First-principles data

rev-vdW-DF2 run on Ag2In2GeSe6 (space group Cc) finished: unit cell volume = 1162 Å³, number of atoms in the cell = 44, volume per atom = 26.42 Å³
MACE-MPA-0+D3(BJ) (machine-learned potential) run on fergusonite LuNbO4 (space group C2/c) finished: unit cell volume = 285.8 Å³, number of formula units Z = 4
PBEsol run on CsKTeSe (space group P3m1) finished: unit cell volume = 167.7 Å³, number of formula units Z = 1, volume per atom = 41.91 Å³
r²SCAN+rVV10 run on Sn2YO3Cl (space group No. 129) finished: unit cell volume = 242.1 Å³, number of atoms in the cell = 14
PBEsol run on face-centered cubic palladium finished: unit cell volume (4 atoms) = 58.10 Å³
SevenNet-0 (machine-learned potential) run on CuPdAsSeS (space group No. 36) finished: unit cell volume = 384.4 Å³, number of formula units Z = 4
r2SCAN run on Sc3InO (space group Pmmm) finished: unit cell volume (Z = 1) = 90.05 Å³
r2SCAN run on aluminum fluoride (space group No. 155) finished: unit cell volume (hexagonal axes) = 477.1 Å³, number of formula units Z = 12, volume per atom = 9.940 Å³